| Compound | Symmetry | Method | Unit cell volume (Z = 1) [Å³] | Volume per atom [Å³] |
|---|---|---|---|---|
| Pb3HgSe4 | Pm | PET-OMat-S+D3(BJ) (machine-learned potential) | 270.2 | 33.77 |